According to HSE, tetragonal IrNiSi (P42/mmc, tetragonal) has a volume of 13.4 Å³ per atom.
At the r²SCAN level, tetragonal MgAg5Ga (P4/mmm, tetragonal) shows an electrons per atom (filled shells, Ag 4d) of 9.8, a band centre from the Fermi level (filled shells, Ag 4d) of -5.17 eV, an electrons per atom (filled shells, Ga 4s) of 1.5, a band centre from the Fermi level (filled shells, Ga 4s) of -6.77 eV, an electrons per atom (filled shells, Ga 4p) of 2.8 and a band centre from the Fermi level (filled shells, Ga 4p) of -3.15 eV.
According to r2SCAN+rVV10, HfS3/WSi2N4 bilayer has a binding energy of 19.70 meV/Å², a spacing of 3.315 Å and an interface dipole of 0.075 eV.
According to r²SCAN, orthorhombic CaWB4 (Pbam, orthorhombic) has a nearest neighbours (B–B) of 1.80 Å, a nearest neighbours (W–B) of 2.33 Å and a nearest neighbours (Ca–B) of 2.65 Å.
According to r²SCAN, cubic Sc4C3 (I-43d, cubic) (at 300 K) has a cubic forces at classical thermal displacements percent of harmonic of 13, a four phonon percent of heat carrying phonons scattering of 12 and a tunnelling percent of conductivity of 7.
According to PET-OMat-S (machine-learned potential), monoclinic Sc6BiSb3Te2 (C2, monoclinic) has a volume of 25.9 Å³ per atom.
At the r2SCAN+rVV10 level, tetragonal CePd5Ag2 (I4/mmm, tetragonal) shows a volume of 16.5 Å³ per atom.
According to r²SCAN, monoclinic NaAmBO3 (C2/m, monoclinic) has a plasma frequency of 0.53 eV, a rms Fermi velocity of 1.39 ×10⁵ m/s, a resistivity times mean free path of 349 ×10⁻¹⁶ Ω m², a lowest plasma frequency of 0.48 eV, a highest plasma frequency of 0.61 eV and a resistivity times mean free path along best axis of 288 ×10⁻¹⁶ Ω m².
At the r²SCAN level, a hydrogen interstitial in a-LaAlO3 (mean over sites) (remark: the same calculation in HSE06 failed its lab check; a learned potential made the glass) shows a transition level above valence band (+1/0) of 3.91 eV, a transition level above valence band (0/-1) of 1.57 eV and a transition level above valence band (+1/-1) of 2.74 eV.
According to HSE06 + spin-orbit coupling, holes in Nb9O21(PO4) (I-4) has a Seebeck coefficient at 300 K (doping 1e+18 per cm³) of 642 μV/K, a Seebeck coefficient at 300 K (doping 1e+19 per cm³) of 444 μV/K, a Seebeck coefficient at 300 K (doping 1e+20 per cm³) of 250 μV/K and a Seebeck coefficient at 300 K (doping 1e+21 per cm³) of 80 μV/K.
At the PET-OMat-S (machine-learned potential) level, tetragonal HfCuAg (I4mm, tetragonal) shows an elastic constant C44 of 55.52 GPa and a Poisson's ratio (Hill average) of 0.395.
At the r2SCAN+rVV10 level, triclinic C14H10FNOS (P-1, triclinic) shows a volume of 9.8 Å³ per atom.
At the r²SCAN level, tetragonal BaMg2V2O8 (I41/acd, tetragonal) shows a highest polar longitudinal frequency of 927 cm-1.
According to PET-OMat-S (machine-learned potential), orthorhombic YSc2InN4 (Pmmm, orthorhombic) has a shear modulus (Hill average) of 107.4 GPa, a Young's modulus (Hill average) of 266.2 GPa, a Poisson's ratio (Hill average) of 0.239, a longitudinal speed of sound in a polycrystal of 7.421 km/s, a transverse speed of sound in a polycrystal of 4.345 km/s and an elastic Debye temperature of 613.9 K.
According to Boltzmann equation in the hybrid HSE06, rock salt CdO (temperature: 300) has a mean lattice thermal conductivity at 300 K by the Boltzmann equation in HSE06 of 9.77 W/(m K), a lattice thermal conductivity in its worst direction at 300 K by the Boltzmann equation in HSE06 of 9.77 W/(m K), a ratio of the best direction's lattice thermal conductivity to the worst's at 300 K by the Boltzmann equation in HSE06 of 1.00, a mean width of the phonons, as a share of their frequency, at 300 K by the Boltzmann equation in HSE06 of 6.33 % and a share of the lattice thermal conductivity that is tunnelling between modes at 300 K by the Boltzmann equation in HSE06 of 2.48 %.
According to r2SCAN + spin-orbit coupling, CrB-type YCo has an orbital moments (spins along c, Co) of 0.060 μB.
According to r²SCAN, Zr5NbN6 (C2/m) (no spin) has a volume of 11.8 Å³ per atom.
According to r²SCAN, a neutral N vacancy (3-fold site) in SrGeN2 (P21/c) (32-atom cell) has a net spin moment of the cell of 1 μB and a largest spin moment on one atom of 0.121 μB.
At the HSE level, triclinic C10H11ClN2O2S (P-1, triclinic) shows a calculated least direct gap of 3.88 eV and a calculated band gap with spin-orbit coupling of 3.86 eV.
According to r²SCAN, rock salt CaO (+3% uniaxial strain along [110]) has a lowest optical phonon at the zone centre (negative if imaginary) of 261.3 cm⁻¹.
According to r2SCAN+rVV10, RbAs (P212121) has an electron density of states mass of 0.61 m_e, an effective density of conduction states at 300 K of 1.2e+19 per cm³, a distance to the next conduction band of 0.41 eV, a hole mass of 1.1 m_e, a hole density of states mass of 2.7 m_e and an effective density of valence states at 300 K of 1.1e+20 per cm³.
According to r²SCAN, orthorhombic Ba8Pd3Au2 (Cmmm, orthorhombic) has a wavelength (dip in reflectance) of 480 nm and a reflectance (dip in reflectance) of 25 %.
At the r²SCAN level, triclinic AgMg2WO6 (P1, triclinic) shows a Curie temperature of 31 K, a mean field temperature of 42 K, a Curie Weiss temperature of 42 K, a magnon bandwidth of 36 meV, a spin wave stiffness of 82 meV Å² and an exchange stiffness of 0.29 pJ/m.
At the r2SCAN+rVV10 level, monoclinic PdPtTe4 (P2/m, monoclinic) shows an exfoliation energy of 33.0 meV/Å², an exfoliation energy of 156 meV/atom and a layer ionisation energy of 4.81 eV.